Calculated properties

Calculations on CoPt3 (space group Cmmm) with r²SCAN yield a volume of the unit cell of 116.4 Å³ and a number of formula units Z of 2.